Simulation summary

| Crystal | Space group | Method | Remark | Result |
|---|---|---|---|---|
| YCl | R-3m | r²SCAN+rVV10 | the magnetic order is undecided | magnetic moment per formula unit 0.87 μB |
| Rh5InAs2 | Pbam | r²SCAN+rVV10 | - | total magnetic moment per formula unit 0.00 μB |
| SrGaSi | P-6m2 | r²SCAN+rVV10 | - | total magnetic moment 0.00 μB per formula unit |
| Nb2CdMg2Li4S9 | C2/m, No. 12 | r²SCAN | - | net moment 0.00 μB/formula unit |
| SrCoO3 | Cmc21 | r²SCAN+U | - | net magnetic moment 3.0 μB per formula unit |
| Fe3Al | Fm-3m | r²SCAN | - | total spin moment 7.48 μB per formula unit |
| Y2Mg2Ru | I4/mmm | r²SCAN | - | total magnetic moment 0.00 μB/formula unit |
| ZrKSe2 | P6_3/mmc, No. 194 | r²SCAN | - | magnetic moment 0.00 μB/formula unit |
| Hf2Zn2LuF15 | C222, No. 21 | PBE0 | - | net moment 0.00 μB/formula unit |
| SnMnZn | P4/nmm, No. 129 | PBEsol | not the ground state | net moment 2.20 μB/formula unit |
| Cu6SbAs | I2_13, No. 199 | r²SCAN | - | total spin moment 0.00 μB per formula unit |
| KSrTaO4 | Cmcm | HSE06 | - | total spin moment per formula unit 0.00 μB |
| Ba3FeSn2O9 | P-3m1 | sX-LDA | - | net moment 4.00 μB/formula unit |
| AlInZn3N4 | P3m1, No. 156 | r²SCAN | - | total magnetic moment 0.00 μB per formula unit |
| FeDySi | P4/nmm, No. 129 | HSE06 | other calculations of this phase find no net moment | magnetic moment 5.56 μB per formula unit |
| Hg13La3 | Amm2, No. 38 | r²SCAN | - | total magnetic moment 0.00 μB/formula unit |
| CeSrN2 | R-3m, No. 166 | r²SCAN | - | total magnetic moment 0.00 μB per formula unit |
| Cu3LiS2 | R3m, No. 160 | HSE06 | - | net magnetic moment 0.00 μB/formula unit |
| OsMg2TlO6 | C2, No. 5 | HSE06 | - | magnetic moment 0.00 μB per formula unit |
| MnPtAgPb | F-43m | SCAN | another spin order may be lower | total spin moment 4.38 μB/formula unit |
| AgAc2LiO4 | P2_1, No. 4 | r²SCAN | - | total magnetic moment 0.00 μB per formula unit |
| RuSbS | P21/c | r²SCAN | - | total spin moment 0.00 μB/formula unit |
| WIn2O6 | P4_2/mnm, No. 136 | LDA | - | total magnetization 0.00 μB per formula unit |
| ScOI | C2/m, No. 12 | r²SCAN+D4 | - | magnetic moment 0.00 μB/formula unit |
| Pd12Ti3Sc | Im-3m, No. 229 | r²SCAN | - | total magnetization 0.00 μB per formula unit |
| CeSrO3 | Pnma, No. 62 | r²SCAN | - | net moment per formula unit 0.00 μB |
| SrRaSbH | P4/nmm, No. 129 | r²SCAN+rVV10 | - | net magnetic moment 0.00 μB/formula unit |
| W7Ti | Im-3m, No. 229 | r²SCAN | - | total spin moment 0.00 μB/formula unit |
| AuPt3Si | P4/nmm, No. 129 | r²SCAN | - | net moment per formula unit 0.00 μB |
| CdCrSTe | P3m1, No. 156 | PBE | another spin order may be lower | net moment 3.45 μB/formula unit |
| RuCoSc10 | P-1, No. 2 | PBEsol | - | total magnetic moment 0.19 μB per formula unit |
| Ga2Co2Ir2TiHf | P-4m2, No. 115 | PBEsol | other calculations of this phase find no net moment | magnetic moment 2.00 μB per formula unit |